[HSE06 hybrid DFT] Ba2AmZrO6 (P4/mmm): double refraction at 193 nm calculated from HSE06 hybrid-functional bands = 0.019, refractive index n at 193 nm from the HSE06 band structure = 2.51